DFT results

intermetallic Sc$_{2}$CoCu (space group P4/mmm) was studied in DFT (r2SCAN), where its ⟨V$_{Bader}$⟩(Sc) equals 11.2 Å³, its ⟨V$_{Bader}$⟩(Co) equals 21.1 Å³ and its ⟨V$_{Bader}$⟩(Cu) equals 21.7 Å³.
A magnesium-on-aluminum substitution in gallium aluminum telluride GaAlTe$_{3}$ (space group Cc) (in the growth that favours it most) was studied in r²SCAN+rVV10 with HSE06 band edges, where its E$_{form}$ (E$_{F}$ at midgap) equals 0.39 eV.
CMoNNb (space group R3m) was studied in DFT (r2SCAN), where its atomic volume equals 10.8 Å³ per atom.
As$_{4}$CdGa$_{2}$Ge (space group I$\bar{4}$) was studied in r²SCAN+rVV10, where its atomic volume equals 23.7 Å³ per atom.
intermetallic LiNi$_{4}$Cd (space group F$\bar{4}$3m) was studied in DFT (r2SCAN), where its magnetization M equals 0.28 μ_B/atom.
Within DFT (r2SCAN), the vanadium aluminum tin antimonide V$_{12}$AlSn$_{2}$Sb (space group Pmmm) is found to have an avg. Bader charge (V) of 0.34 e, an avg. Bader charge (Al) of -0.17 e, an avg. Bader charge (Sn) of -1.26 e and an avg. Bader charge (Sb) of -1.37 e.
Sc on Hf's site next to a vacancy of O in HfZrO4 (space group Pc) (an ordered alloy) was studied in DFT (r2SCAN), where its charge-state transition level (+1/+2) referenced to the VBM equals -0.22 eV, its charge-state transition level (0/+1) referenced to the VBM equals 3.25 eV, its charge-state transition level (-1/0) referenced to the VBM equals 3.49 eV, its charge-state transition level (-2/-1) referenced to the VBM equals 4.45 eV and its charge-state transition level (-3/-2) referenced to the VBM equals 4.59 eV.
Within r²SCAN with HSE06 band edges, a manganese-on-magnesium substitution in CaGe$_{2}$MgO$_{6}$ (space group C2/c) is found to have a no. of unpaired electrons for defect charge +2 of 3, a no. of unpaired electrons for defect charge +1 of 4 and a no. of unpaired electrons for defect charge 0 of 5.
the thallium chromium sulfide Tl$_{3}$CrS$_{3}$ (space group P2$_{1}$/m) was studied in r²SCAN+rVV10, where its C46 equals -0.9 GPa.
the magnesium beryllium sulfide MgBe$_{2}$S$_{3}$ (space group Cc) was studied in evGW0 from r²SCAN, where its lowest direct quasiparticle bandgap at the evGW₀ level equals 5.38 eV.
Within hybrid DFT (HSE06), F$_{4}$KMoNaO$_{2}$(111) surface (space group P4/nmm) (O termination above MoF$_{3}$, from the bulk band edges) is found to have a surface electron affinity (EA) of 4.78 eV.
Within DFT (r2SCAN), Ba$_{5}$Nb$_{2}$O$_{11}$ (space group C2/c) (remark: has imaginary modes) is found to have an optical dielectric constant of 4.03, an optical refractive index of 2.01, a double refraction of 0.041, an optical reflectivity at photon energies below E$_{g}$ of 0.112, an optical polarizability of 35.0 Å³ per formula unit and a largest ω$_{LO}$ among the polar modes of 799 cm⁻¹.
Within DFT (r2SCAN), intermetallic Mo$_{2}$Rh$_{9}$Zn (space group P4/mmm) is found to have a reflectance at 450 nm of 73 %, a reflectance at 550 nm of 75 %, a reflectance at 633 nm of 72 % and a reflectance at 650 nm of 71 %.
ordered Bi$_{2}$Te$_{0.5}$S$_{2.5}$ (space group C2/m) was studied in r²SCAN shifted to the HSE06 gap + SOC, where its refractive index n (λ → ∞) equals 5.31, its optical dielectric constant equals 28.2, its n at 589 nm equals 3.39, its double refraction at long wavelengths equals 1.915, its Δn at 589 nm equals 0.854 and its lowest photon energy with direct absorption coefficient α$_{dir}$ ≥ 1 μm⁻¹ equals 0.37 eV.
F on O's site next to P on Si's site in Si2N2O (space group Cmc21) was studied in hybrid DFT (HSE06) (remark: shallow levels aren't counted), where its most positive stable net charge equals 2 e.
Within DFT (r2SCAN), the nickel bismuth arsenide NiBiAs (space group Pmn2$_{1}$) is found to have a DOS(E$_{F}$) of 0.47 per eV per atom.
intermetallic Sc$_{6}$RhCu$_{2}$ (space group Immm) was studied in DFT (r2SCAN), where its number of electrons outside the atoms per formula unit equals 0.56.
Within HSE06 + SOC, conduction electrons in lithium propionate (space group P2$_{1}$/c) is found to have a thermopower at 900 K for a doping level of 1e+18 cm⁻³ of -768 uV/K, a thermopower at 900 K for a doping level of 1e+19 cm⁻³ of -569 uV/K, a thermopower at 900 K for a doping level of 1e+20 cm⁻³ of -372 uV/K and a thermopower at 900 K for a doping level of 1e+21 cm⁻³ of -181 uV/K.
Within r²SCAN+rVV10, CsCoPuSe3 (space group Cmcm) is found to have an electric field gradient V$_{zz}$ at Cs of 5.28 ×10²¹ V/m², an asymmetry parameter of the electric field gradient at Cs of 0.83, an absolute value of the nuclear quadrupole coupling constant of cesium of 0.438 MHz, a highest pure quadrupole resonance frequency of cesium of 0.087 MHz, an electric field gradient V$_{zz}$ at Co of -1.52 ×10²¹ V/m² and an asymmetry parameter of the electric field gradient at Co of 0.78.
Within vdW-DF3-opt1, LiTaF6 (space group Fm-3m) (remark: without LO-TO splitting) is found to have an ω$_{max}$(Γ) of 704 cm⁻¹.
Cs$_{2}$F$_{4}$OPo (space group Cmcm) was studied in r²SCAN shifted to the HSE06 gap + SOC, where its refractive index n (λ → ∞) equals 1.62, its optical dielectric constant equals 2.62, its n at 589 nm equals 1.64, its double refraction at long wavelengths equals 0.032, its Δn at 589 nm equals 0.036 and its ν$_{d}$ equals 43.
Within DFT (r2SCAN), intermetallic Ba$_{3}$Rh$_{4}$Sn$_{16}$ (space group I4/mmm) is found to have an unscreened plasma frequency of 2.90 eV, a Fermi velocity v$_{F}$ (rms) of 4.34 ×10⁵ m/s, a resistivity–mean free path product (ρλ) of 28.1 ×10⁻¹⁶ Ω m², a minimum plasma frequency of 2.89 eV, a ħω_p (max) of 2.91 eV and a ρ × λ (best axis) of 26.2 ×10⁻¹⁶ Ω m².
the silver bismuth palladium oxide Ag$_{2}$Bi$_{2}$PdO$_{6}$ (space group C2/m) was studied in DFT (r2SCAN), where its nearest-neighbour Pd–O distance equals 2.02 Å, its nearest-neighbour Ag–O distance equals 2.06 Å and its nearest-neighbour Bi–O distance equals 2.25 Å.
the vanadium boride V$_{2}$B$_{3}$ (space group Cmcm) (-1% biaxial strain in the (001) plane) was studied in DFT (PBEsol), where its density of states within about 0.2 eV of the Fermi energy equals 0.379 states/eV per atom, its strain energy per atom equals 3.592 meV atom⁻¹ and its mean biaxial stress (tension positive) equals -7.277 GPa.